Compound & Space group & Functional & Remark & Result \\
\hline
Li$_{4}$Ga$_{3}$AlGe$_{4}$ & P6$_{3}$mc & r2SCAN meta-GGA & - & unit cell volume (24 atoms) 411.8 Å³; volume per atom 17.16 Å³ \\
Gd$_{2}$Ni$_{2}$O$_{5}$ & P$\bar{1}$ & r²SCAN+U & - & unit cell volume 924.5 Å³; number of formula units Z 8; volume per atom 12.84 Å³ \\
Zr$_{2}$MgAl & Pmmm & MS-B86bl & - & cell volume 82.78 Å³; number of atoms in the cell 4 \\
Ga$_{2}$PSb & P3m1 & WC & - & unit cell volume 98.65 Å³; number of formula units Z 1 \\
AgBiP$_{2}$S$_{6}$ & P$\bar{1}$ & revTPSS & it relaxed far from the starting structure & cell volume V (20 atoms) 458.0 Å³ \\
Cd$_{5}$SnS$_{5}$Te & P3m1 & HSE06 hybrid DFT & - & volume of the conventional unit cell (Z = 1) 269.7 Å³ \\
TiPt$_{3}$ & Pmmn & r2SCAN meta-GGA & - & cell volume V (8 atoms) 120.9 Å³ \\
TbGdOs$_{2}$Sn$_{4}$ & Immm & PBE+U & - & unit cell volume (32 atoms) 757.8 Å³; volume per atom 23.68 Å³ \\
trigonal Mg$_{2}$PbSrO$_{2}$S$_{2}$ & P3m1 & r²SCAN+rVV10 & - & volume of the unit cell 160.3 Å³; number of atoms in the cell 8 \\
Ca10CuAg & I4/mmm & HSE06 hybrid DFT & - & unit cell volume (Z = 2) 894.7 Å³ \\
PdCuIn$_{4}$ & I422 & WC & - & unit-cell volume 237.8 Å³; number of atoms in the cell 12 \\
LaAg$_{5}$ & P6/mmm & r2SCAN meta-GGA & - & unit-cell volume 127.4 Å³; number of formula units Z 1 \\